monoclinic Cd₂Sn₂As₂BiSb in No. 5 by DFT (LDA) → unit-cell volume 490.2 Å³, number of atoms in the cell 16
monoclinic Hg₄S₂SeTe in No. 12 by DFT-PBEsol → unit-cell volume 361.8 Å³, number of atoms in the cell 16
AcTcO4F2 in P1 by DFT-r2SCAN → conventional cell volume 138.8 Å³, number of formula units Z 1
rhombohedral Mg₂Pb₃S₅ (magnesium lead sulfide) in No. 166 by DFT (LDA) → conventional cell volume (hexagonal axes, Z = 3) 649.8 Å³, volume per atom 21.66 Å³
orthorhombic Ba₅(BO₃)₃F in No. 62 by BEEF-vdW → unit cell volume (72 atoms) 1218 Å³
tetragonal copper(I) fluoride in No. 141 by DFT-r2SCAN → unit cell volume (Z = 8) 220.6 Å³, volume per atom 13.79 Å³
orthorhombic Li₂CdSiS₂Te₂ in No. 42 by SevenNet-0+D3(BJ) (machine-learned potential) → cell volume V (Z = 4) 769.1 Å³
galena (PbS) in Fm-3m by DFT (LDA) → conventional cell volume (Z = 4) 200.5 Å³
trigonal RbScGeBr₆ in No. 149 by mBEEF → unit cell volume 327.6 Å³, number of formula units Z 1, volume per atom 36.40 Å³
orthorhombic CsRh₃PtGe₃ (cesium rhodium platinum germanide) in No. 67 by DFT-r2SCAN → conventional cell volume 684.5 Å³, number of formula units Z 4
hexagonal intermetallic ScPtIn in No. 189 by DFT-r2SCAN → volume of the conventional unit cell 174.6 Å³, number of formula units Z 3, volume per atom 19.40 Å³
orthorhombic CrMoF₇ (chromium molybdenum fluoride) in No. 63 by r²SCAN+U+rVV10 → volume of the conventional unit cell (Z = 4) 522.4 Å³, volume per atom 14.51 Å³
cubic Hf₇AlN₂ (hafnium aluminum nitride) in No. 225 by BLYP → unit cell volume (40 atoms) 735.7 Å³
orthorhombic iron monoboride in No. 62 by DFT-PBEsol → cell volume (8 atoms) 61.87 Å³
ZrTi2Co in Pnma by DFT-r2SCAN → volume of the unit cell 269.3 Å³, number of formula units Z 4
orthorhombic ordered InSb₀.₇₅P₀.₂₅ in No. 25 by r²SCAN+rVV10 → unit-cell volume (8 atoms) 257.7 Å³
hexagonal SrAgGe (strontium silver germanide) in No. 187 by DFT-r2SCAN → conventional cell volume (3 atoms) 74.79 Å³
La3YSn4 in Cm by MACE-MPA-0 (machine-learned potential) → unit cell volume 498.8 Å³, number of atoms in the cell 16
tetragonal potassium tellurate in No. 121 by SevenNet-0+D3(BJ) (machine-learned potential) → volume of the conventional unit cell (14 atoms) 364.5 Å³
rhombohedral Al₂AsSb in No. 160 by LAK → unit-cell volume (hexagonal axes) 324.8 Å³, number of formula units Z 3
Mg5AuZn4 in P4/mmm by DFT-r2SCAN → volume of the unit cell 173.9 Å³, number of formula units Z 1, volume per atom 17.39 Å³
CoNi2Si6 in Immm by DFT-r2SCAN → unit cell volume 228.7 Å³, number of atoms in the cell 18, volume per atom 12.70 Å³
GdMnCo4 in F-43m by LDA+U (remark: not the ground state) → volume of the conventional unit cell (24 atoms) 305.7 Å³, volume per atom 12.74 Å³
monoclinic ZrTiAs₂O in No. 12 by DFT-HSE06 → unit cell volume (20 atoms) 365.7 Å³
orthorhombic Ni₅ZrO₄(BO₃)₂ in No. 62 by r²SCANh → cell volume (Z = 4) 695.5 Å³, volume per atom 9.660 Å³
monoclinic intermetallic MoPt₂Ni₂ in No. 12 by DFT-HSE06 → volume of the unit cell (10 atoms) 132.1 Å³
hexagonal ZrSiC₂ in No. 186 by PET-OMat-S (machine-learned potential) → volume of the conventional unit cell (8 atoms) 108.5 Å³
monoclinic BaSr₂S₃ (barium strontium sulfide) in No. 12 by DFT-HSE06 → unit cell volume 702.5 Å³, number of atoms in the cell 24, volume per atom 29.27 Å³
tetragonal intermetallic Pt₉CuSn₂ in No. 123 by DFT-r2SCAN → cell volume (12 atoms) 188.2 Å³
Ta3AuSnC2 in P2/m by DFT-PBEsol → unit-cell volume (Z = 2) 204.4 Å³
tetragonal intermetallic NbIr₂Cu in No. 123 by HISS → volume of the unit cell 56.47 Å³, number of formula units Z 1
monoclinic Sb₃AsO₆ in No. 7 by r²SCAN+rVV10 → unit cell volume (Z = 2) 343.6 Å³, volume per atom 17.18 Å³